First-principles data

Within DFT-r2SCAN, ordered Cd$_{0.75}$Zn$_{0.25}$Se (space group Amm2) (applied [010]–[100] shear of +3.6%) is found to have a calculated smallest direct gap of 1.056 eV.
Within HSE06 + spin-orbit coupling, holes in strontium tetraphosphate (space group P-1) (remark: The holes are so heavy that they may hop rather than move in bands, which the calculation assumes) is found to have a highest power factor over relaxation time (300 K) of 5.5 ×10¹⁰ W/(m K² s).
Within r2SCAN + spin-orbit coupling, holes in chalcopyrite zinc germanium nitride is found to have a highest power factor over relaxation time (with a coefficient of at least 100 microvolt per K, 300 K) of 19 ×10¹⁰ W/(m K² s).
Within DFT-r2SCAN, Ba2Au3In4Sn (space group P-4m2) is found to have a plasma frequency of 4.06 eV, a rms Fermi velocity of 5.91 ×10⁵ m/s, a resistivity times mean free path of 18.3 ×10⁻¹⁶ Ω m², a lowest plasma frequency of 2.78 eV, a highest plasma frequency of 4.57 eV and a resistivity times mean free path along best axis of 14.7 ×10⁻¹⁶ Ω m².
ordered MgZr$_{0.5}$Ti$_{0.5}$O$_{3}$ (space group C2/m) was studied in AM05 (remark: doubtful), where its electron effective mass equals 0.90 m_e.
Within r2SCAN+rVV10, PuMgI$_{4}$ (space group P2/m) is found to have a nearest neighbours (Mg–I) of 2.93 Å and a nearest neighbours (Pu–I) of 3.19 Å.
Ti$_{5}$O$_{4}$N$_{3}$ (space group C2/m) was studied in DFT-r2SCAN, where its width of the hyperbolic range of photon energy equals 0.00 eV, its chroma C* equals 15, its lightness L* equals 50, its redness a* equals 15, its yellowness b* equals 4 and its least plasma energy over polarisations equals 2.57 eV.
Within HSE06 + spin-orbit coupling, AlCa$_{3}$As$_{3}$ (space group Pnma) is found to have a undoped carriers of each sign (600 K) of 1.6e+14 per cm³ and a undoped carriers of each sign (900 K) of 2.1e+16 per cm³.
Ag$_{5}$TeO$_{5}$ (space group C2/m) was studied in DFT-r2SCAN, where its states at the Fermi level per eV per atom of its element (Ag 4d) equals 0.032, its states at the Fermi level per eV per atom of its element (Te 5s) equals 0.010, its states at the Fermi level per eV per atom of its element (Te 5p) equals 0.005 and its states at the Fermi level per eV per atom of its element (O 2p) equals 0.038.
Within DFT-r2SCAN, HgBeSi$_{2}$P$_{4}$ (space group I-4) is found to have a lowest optical phonon at the zone centre (negative if imaginary) of 88.90 cm⁻¹, a mean lattice thermal conductivity at 300 K of 14.57 W/(m K), a lattice thermal conductivity across the c axis at 300 K of 14.66 W/(m K) and a mean lattice thermal conductivity at 300 K with a single isotope of each element of 14.77 W/(m K).
Within DFT-r2SCAN, barium indate (space group I-42m) is found to have a strongest Raman line of 506 cm-1, a strongest Raman line percent of area of 39, a strongest Raman line efficiency of 320 ×10⁻⁹ per cm per sr, a total Raman efficiency of 810 ×10⁻⁹ per cm per sr and a mean electronic permittivity of 4.14.
Within DFT-r2SCAN, Ga$_{2}$Ag$_{8}$Cu (space group C2/m) is found to have a calculated band gap of 0.0 eV.
Within DFT-r2SCAN, Pd$_{7}$AgO$_{12}$ (space group P2/m) is found to have a magnetic moment of 0.0 μB/atom.
InY$_{2}$Se (space group R-3m) was studied in r2SCAN+rVV10, where its density equals 5.85 g/cm³, its energy above competing phases equals 41 meV/atom, its cohesive energy equals 4.81 eV/atom and its states at Fermi level equals 0.42 per eV per atom.
germanium diselenide (space group Fdd2) was studied in r2SCAN+rVV10 and r2SCAN (remark: signs depend on the cell's orientation), where its piezoelectric stress coefficient (e15) equals 0.08 C/m², its piezoelectric stress coefficient (e24) equals 0.05 C/m², its piezoelectric stress coefficient (e31) equals 0.17 C/m², its piezoelectric stress coefficient (e32) equals -0.06 C/m² and its piezoelectric stress coefficient (e33) equals 0.06 C/m².
Within rVV10, ordered CdSnS$_{1.5}$Te$_{0.5}$ (space group Amm2) is found to have a lowest optical phonon at the zone centre (negative if imaginary) of -36.30 cm⁻¹.